MoCr2InB4 [Pmmm]
functional: r²SCAN
mass per unit volume: 7.443 g/cc
nearest-neighbor distance averaged over all atoms: 2.019 Å
unit-cell parameter a: 2.982 Å
cell length b: 3.024 Å
cell length c: 8.859 Å
average nearest-neighbor distance at the 12-coordinate Mo site: 2.356 Å

barylite-1O (BaBe2Si2O7), Be-on-Si antisite defect (BeSi), under the most favorable growth conditions for the defect
functional: r²SCAN with HSE06 band edges
remark: further charges may be stable
defect formation energy with EF halfway between the VBM and CBM: 0.48 eV

C12H8CuIN4 [P-1]
functional: r²SCAN+rVV10 shifted to the HSE06 gap
calculated optical absorption onset relative to Eg: 0.10 eV
direct absorption onset at α = 10 μm⁻¹: 3.15 eV
α_dir(589 nm): 0.00 per μm
maximum theoretical PV efficiency for a 0.5-micrometer-thick absorber (direct absorption only): 12.5 %

Zn3BeS4 [I-42m], Li on the Be site (LiBe)
functional: r²SCAN with HSE06 band edges
(-/0) CTL above the VBM: 0.41 eV
(-/0) CTL below the CBM: 3.59 eV